DFT results

Calculations on Bi2O2(BO3) [Cmc21] with r2SCAN meta-GGA yield an electrons per atom (filled shells, O 2p) of 4.9 and a band centre from the Fermi level (filled shells, O 2p) of -3.07 eV.
Calculations on N on O's site in Sc11Nb3O24 [P1] (site 1a at 0.44 0.84 0.76) with HSE06 hybrid DFT yield a transition level above valence band (+3/+2) of 0.95 eV and a transition level below conduction band (+3/+2) of 3.57 eV.
Calculations on the (110) facet of Ru2NbTi [P4/mmm] (6.5-Å-thick slab) with PET-OMAD-S (machine-learned potential) yield a surface energy of 2.4 J/m2.
With r2SCAN meta-GGA, we obtain for CuTlIO6 [P312] a magnetisation of 0.12 T and a spin polarisation at Fermi level of -86 %.